{"compound": "Ta2Re4W", "space_group": "C2/m, No. 12", "method": "MACE-MPA-0 (machine-learned potential)", "conventional cell volume [Å³]": 222.4, "number of atoms in the cell": 14}